Formula & Space group & Case & Theory & Result \\
\hline
Cs2CoBr4 & Pnma & - & a test of r2SCAN+rVV10's magnetic order (no splitting calculated) & HSE06 mean altermagnetic band splitting 0.000 eV \\
Zr$_4$TiSiSb$_2$ & I4/mcm, #140 & - & r2SCAN+rVV10 & shear modulus G 69 GPa; Young's modulus E 176 GPa \\
Ga$_2$AlAsTe$_3$ & Cm, #8 & - & HSE06 & enthalpy of formation -0.46 eV/atom \\
FrAtBr$_2$ & R$\bar{3}$m, #166 & - & r2SCAN+rVV10 & volume 40.7 A^3/atom \\
VCu2 & P6/mmm & - & HSE06 & calculated electronic band gap 0.00 eV \\
BaAl$_2$(P$_2$O$_7$)$_2$ & P$\bar{1}$, #2 & - & GW (G₀W₀@r2SCAN) & calculated electronic band gap 9.12 eV \\
V2CrIr9 & P4/mmm & 193Ir Mössbauer spectrum & r2SCAN & mean IS (vs. metallic Ir) 0.69 mm/s \\
Cu$_3$Ge$_2$ & Pnma, #62 & - & r2SCAN & magnetization M 0.00 Bohr magnetons per atom \\
Na$_3$MnBr$_6$ & C2/c, #15 & - & HSE06 & max abs(m) in Mn atomic spheres 4.01 Bohr magnetons \\
MnF$_3$ & I4$_1$/a, #88 & start: HSE06 & G₀W₀@HSE06 & G0W0 quasiparticle band gap with an HSE06 starting point 4.52 eV; spin-conserving E$_g$^dir (G0W0/HSE06) 4.75 eV; CBM exchange splitting (G0W0, HSE06 starting point) 2.56 eV; splitting between majority- and minority-spin valence band edges in HSE06-based G0W0 3.06 eV \\
La$_2$PdGa$_{12}$ & P4/nbm, #125 & - & r2SCAN & CIE L* 81; a* 1; b* (CIELAB color) -2; CIELAB chroma C* 2 \\
ordered Hf$_{0.5}$Zr$_{0.5}$O$_2$ & Pc, #7 & La$_{Hf}$-V$_{O}$ associate, ordered alloy phase & HSE06 & ε(-/2-) − E$_v$ 5.17 eV; E$_c$ − ε(-/2-) 0.41 eV; ε(2-/3-) − E$_v$ 5.19 eV; E$_c$ − ε(2-/3-) 0.39 eV \\